{"compound": "GaAl4As5", "space_group": "I-4", "method": "PET-MAD-S 1.6+D3(BJ) (machine-learned potential)", "unit cell volume (20 atoms) [Å³]": 451.2}